Li4Cu (space group I4/mmm)
functional: MACE-MPA-0 (machine-learned potential)
lowest optical phonon at the zone centre (negative if imaginary): 96.72 cm⁻¹

Ge13C (space group #119), under biaxial strain of -1% in the (001) plane
functional: PET-OMAD-S (machine-learned potential)
lowest optical phonon at the zone centre (negative if imaginary): 45.80 cm⁻¹

NaPbTlBr6 (space group #149)
functional: DFT-HSE06
lowest optical phonon at the zone centre (negative if imaginary): 14.31 cm⁻¹

Cd3HgZn3S7 (space group #160)
functional: PET-MAD-S 1.6 (machine-learned potential)
lowest optical phonon at the zone centre (negative if imaginary): 19.19 cm⁻¹
mean lattice thermal conductivity at 300 K: 1.874 W/(m K)
lattice thermal conductivity across the c axis at 300 K: 2.308 W/(m K)
lattice thermal conductivity along the c axis at 300 K: 1.006 W/(m K)
mean lattice thermal conductivity at 300 K with a single isotope of each element: 1.910 W/(m K)

Zn3Se2Te (space group #44), under biaxial strain of -1.5% in the (001) plane
functional: DFT-PBEsol
lowest optical phonon at the zone centre (negative if imaginary): 55.56 cm⁻¹

NaCaLaBr6 (space group #143), under biaxial strain of -2.25% in the (11-20) plane, other dimensions fixed
functional: DFT-r2SCAN
lowest optical phonon at the zone centre (negative if imaginary): 47.85 cm⁻¹
mean electronic relative permittivity: 3.923
long-wavelength refractive index (mean over directions): 1.981

SiO2 (space group R32)
functional: DFT-PBEsol
lowest optical phonon at the zone centre (negative if imaginary): 42.52 cm⁻¹

YZr5Al4 (space group #123)
functional: PET-OMat-S (machine-learned potential)
lowest optical phonon at the zone centre (negative if imaginary): 48.07 cm⁻¹